DFT results

crystal & space group & functional & interband contribution to ε$_{2}$ at 0.5 eV & interband contribution to ε$_{2}$ at 0.75 eV & interband contribution to ε$_{2}$ at 1 eV & interband contribution to ε$_{2}$ at 1.25 eV & interband contribution to ε$_{2}$ at 1.5 eV & interband contribution to ε$_{2}$ at 2 eV \\
\hline
Y$_{2}$InSi$_{2}$ & #55 & r2SCAN meta-GGA & 39 & 37 & 30 & 29 & 26 & 24 \\